Computed values

At the r²SCAN+rVV10 level, rhombohedral AuCrTe$_{2}$ (gold chromium telluride) (R-3m) shows an average Bader volume of Au of 34.0 Å3, an average Bader volume of Cr of 12.1 Å3 and an average Bader volume of Te of 32.5 Å3.
According to r²SCAN, monoclinic CuGaTeS (Cc) (remark: signs depend on the cell's orientation) has an EO coefficient r23 of -4.01 pm/V, an EO coefficient r42 of -3.97 pm/V, an EO coefficient r51 of 3.79 pm/V, an EO coefficient r13 of 3.72 pm/V, an EO coefficient r53 of 2.34 pm/V and an EO coefficient r31 of 1.34 pm/V.
According to HSE, Ca2TiMoO6 (P-1) has a theoretical smallest direct gap of 1.50 eV.
At the r²SCAN level, cubic Fr$_{2}$KAmF$_{6}$ (francium potassium americium fluoride) (Fm-3m) shows a distance between the nearest americium and fluorine atoms of 2.27 Å, a distance between the nearest potassium and fluorine atoms of 2.57 Å and a distance between the nearest francium and fluorine atoms of 3.42 Å.
At the r²SCAN shifted to the HSE06 gap level, NH4B3O5 (C2/c) shows a direct absorption edge (α = 1 μm⁻¹) of 8.47 eV, a theoretical absorption onset energy minus bandgap of 0.78 eV, a direct absorption edge (α = 10 μm⁻¹) of 9.23 eV, a direct optical absorption coefficient α at λ = 589 nm of 0.00 per μm and a theoretical maximum power conversion efficiency of a 0.5 μm thick solar cell from direct absorption of 0.0 %.
At the r²SCAN level, Ag3AuIn8 (Pm-3m) shows a shear modulus G of 19.3 GPa, an E-modulus of 52.0 GPa, a Poisson's ratio of 0.35, a volumetric mass density of 8.28 g/cm3, an incompressibility K of 57.4 GPa and a universal anisotropy of 0.27.
At the r²SCAN level, CaAuF6 (P-1) shows an elastic constant C$_{45}$ of -0.8 GPa, an elastic constant C$_{46}$ of -3.1 GPa and an elastic constant C$_{56}$ of 9.3 GPa.
According to r²SCAN+rVV10, Rb2Y2USe6 (C2/m) has a hole mass along the b-axis of 4.4 m₀ and a hole effective mass along a of 11 m₀.
According to LDA, orthorhombic CaMg$_{2}$S$_{3}$ (calcium magnesium sulfide) (Immm) has a m$_{h}$* (harmonic average over directions) of 0.522 m₀.
According to r²SCAN with HSE06's shift, amorphous In58Sn30Ga12 oxide (remark: a learned potential made the glass) has a refractive index (633 nm) of 2.101.
At the HSE06+SOC level, rhombohedral Bi$_{6}$GeSe$_{10}$ (R-3m) shows an intrinsic σ/τ at 300 K of 0.018 ×10¹⁸ per Ω m s, an intrinsic σ/τ at 600 K of 0.28 ×10¹⁸ per Ω m s and an intrinsic σ/τ at 900 K of 1.0 ×10¹⁸ per Ω m s.
At the HSE12s level, a neutral missing Si atom (8-fold site) in trigonal Hf$_{5}$Si$_{4}$ (hafnium silicide) (P-31m) (54-atom supercell) shows a mean density of states in a window of roughly ±0.4 eV centred on E$_{F}$ of 0.373 states/eV per atom.